Calculated properties

Q: What does r²SCAN give for Ti4CoCu (#123) (biaxially strained by +1% in the (110) plane)?
A: The net moment is 0.12 μB/atom.

Q: What does r²SCAN+rVV10 give for Sc3AsO6 (#143)?
A: The net moment is 0.00 μB/atom.

Task: estimate the PBE result for rock-salt GdAs.
Answer: net moment 3.50 μB/atom

Q: What does HSE06 give for CrAsS4 (#12) (input structure: variant 2 in space group C2/m)?
A: The net moment is 0.47 μB/atom.

Q: What does r²SCAN+rVV10 give for Nb2Mo2Mn8InAlSn2 (P4/mmm)?
A: The net moment is 1.37 μB/atom.

Q: What does r²SCAN+rVV10 give for K3InSb2 (#72)?
A: The net moment is 0.00 μB/atom.

Q: What does r²SCAN give for Mn2FePt9 (#164)?
A: The net moment is 1.17 μB/atom.

Q: What does PBEsol+SOC give for the (100) surface of Mn5Al (Cmmm) (3.9 Å film) (remark: doubtful)?
A: The net moment is 0.11 μB/atom.

Task: estimate the PBEsol result for Co5Pt4 (I4/mmm).
Answer: net moment 1.16 μB/atom

Task: estimate the r²SCAN+U+rVV10 result for K6NiCl8 (#225).
Answer: net moment 0.13 μB/atom

Q: What does r²SCAN give for Ta4Co2C (Fd-3m)?
A: The net moment is 0.47 μB/atom.

Q: What does HSE06 give for Ba2GaNbO6 (#225)?
A: The net moment is 0.00 μB/atom.

Task: estimate the r²SCAN result for CaCuPb3 (#65).
Answer: net moment 0.00 μB/atom

Task: estimate the r²SCAN result for Be18Si5C14 (#115).
Answer: net moment 0.00 μB/atom

Task: estimate the r²SCAN result for Ti2NbBi (#131).
Answer: net moment 0.45 μB/atom

Task: estimate the r²SCAN+rVV10 result for Th2Sb3Se (#99).
Answer: net moment 0.00 μB/atom